Calculated properties

| Crystal | Symmetry | Functional | Remark | Result |
|---|---|---|---|---|
| tetragonal MoFe2Al | I4/mmm, No. 139 | DFT-PBEsol | - | unit cell volume (Z = 2) 97.45 Å³ |
| tetragonal SnSi2Ge3 | I-4m2, No. 119 | PET-OMAD-S (machine-learned potential) | - | unit cell volume 281.3 Å³; number of formula units Z 2 |
| WC-type molybdenum monophosphide | - | DFT-r2SCAN | - | unit cell volume (2 atoms) 28.83 Å³ |
| hexagonal scandium monosulphide | P63/mmc, No. 194 | DFT-r2SCAN | - | unit cell volume (8 atoms) 142.0 Å³ |
| tetragonal silver aluminum ditelluride | I-42d, No. 122 | r²SCAN+D3(BJ) | - | unit cell volume 482.8 Å³; number of formula units Z 4 |
| monoclinic CsScHf3O8 | Cm, No. 8 | r²SCAN0 | - | unit cell volume (26 atoms) 371.8 Å³ |
| triclinic Cu23O12 | P-1, No. 2 | DFT-r2SCAN | - | unit cell volume 445.9 Å³; number of formula units Z 1; volume per atom 12.74 Å³ |
| MnFe3Co3Pt | P4mm | DFT-PBEsol | not the ground state | unit cell volume 92.94 Å³; number of atoms in the cell 8 |
| trigonal RhRu2 | P-3m1, No. 164 | DFT-PBE | - | unit cell volume 41.67 Å³; number of formula units Z 1 |
| monoclinic Li2Sn3PbTe6 | C2/m, No. 12 | DFT-PBEsol | - | unit cell volume 688.8 Å³; number of atoms in the cell 24 |
| triclinic Ca6Hg2Zn6F25 | P-1, No. 2 | DFT-r2SCAN | - | unit cell volume 1186 Å³; number of atoms in the cell 78; volume per atom 15.21 Å³ |
| monoclinic RuAg3Cu4 | P2/m, No. 10 | DFT-PBEsol | - | unit cell volume 109.7 Å³; number of formula units Z 1 |